Calculated properties

compound & space group & functional & ρ$_{el}$-ph (T = 300 K, lowest-resistivity direction) [μΩ-cm] \\
\hline
Zr3ZnC & Cmcm & r2SCAN meta-GGA & 35.32 \\